First-principles data

According to HSE12+SOC, Ca1 Ru1 Si2 (P4/mmm) has a min. optical phonon freq. at Γ (imag. as negative) of 92.51 cm-1. According to r2SCAN+U, F2 H1 Mn2 O3 P1 (Pnma) has a phonon cutoff frequency of 2547 cm-1, a highest long-wavelength LO phonon frequency ω$_{LO}$ of 2547 cm-1, an arithmetic mean of the phonon frequencies of 490 cm-1, a Debye characteristic temperature from the first moment of the phonon spectrum of 940 K, a maximum phonon gap width Δω$_{max}$ of 1401 cm-1 and an E$_{ZPE}$ of 91.1 meV atom⁻¹. According to r²SCAN, Ag16 Cu8 P7 Pt1 Se32 (P1) has a shear modulus μ of 13 GPa and a Young modulus of 36 GPa. According to r²SCAN, Sc3BBi (Pm-3m) has a Fermi-level density of states g(E$_{F}$) in the presence of SOC of 0.56 per eV per atom. At the r²SCAN level, Al1 Co2 Si2 (P$\bar{3}$m1) shows a reflectance at 450 nm of 37 %, a reflectance at 550 nm of 38 %, a reflectance at 633 nm of 43 % and a reflectance at 650 nm of 44 %. At the r²SCAN level, Sr5B4TeO14 (P4/mnc) shows a bulk modulus B of 86 GPa. At the r2SCAN+rVV10 level, Br6 Rb5 Sr1 (C2/m) shows a minimum strontium–bromine bond distance d$_{min}$ of 3.11 Å and a minimum rubidium–bromine bond distance d$_{min}$ of 3.46 Å. According to r²SCAN, O2 Rh1 Sr1 (Cmcm) has a wavelength of the reflectance dip of 480 nm and a reflectivity at the dip of 13 %.